Simulation summary

| formula | space group | method | result |
|---|---|---|---|
| Co$_{8}$N | Fm$\bar{3}$m, cubic | r²SCAN | unit-cell volume 369.1 Å³; number of atoms in the cell 36 |
| NiAl$_{3}$Ge | R$\bar{3}$m, rhombohedral | r²SCAN | unit-cell volume (hexagonal axes, 15 atoms) 255.0 Å³ |